DFT results

## Ba9La2S12 (space group C2/m), K on Ba's site
r²SCAN+rVV10, against HSE06's band edges results
acceptor charge transition level referenced to the VBM: 0.73 eV

## Ga4SnSb2Se (space group I-42m, no. 121), iron at the gallium position (FeGa)
r²SCAN+rVV10, against HSE06's band edges results
acceptor charge transition level referenced to the VBM: 0.34 eV
deepest defect level measured from the nearest band edge: 0.33 eV

## monoclinic Cd2Zn2TeSe3 (space group C2, monoclinic), K-for-Zn substitution
r²SCAN+rVV10, against HSE06's band edges results
acceptor charge transition level referenced to the VBM: 0.66 eV
deepest defect level measured from the nearest band edge: 0.66 eV
defect-related photoluminescence (PL) peak energy: 0.70 eV
classical energy barrier to non-radiative capture at the defect: 0.29 eV

## Cd4ZnS5 (space group R3m, no. 160), arsenic at the sulfur position (AsS)
r²SCAN, against HSE06's band edges results
acceptor charge transition level referenced to the VBM: 1.03 eV
deepest defect level measured from the nearest band edge: 1.03 eV
defect-related photoluminescence (PL) peak energy: 0.76 eV
classical energy barrier to non-radiative capture at the defect: 0.37 eV

## Mg3BN3 (magnesium boron nitride) (space group P4/mmm, no. 123), interstitial bromine atom (Br_i)
r²SCAN, against HSE06's band edges results
acceptor charge transition level referenced to the VBM: 0.43 eV
deepest defect level measured from the nearest band edge: 0.43 eV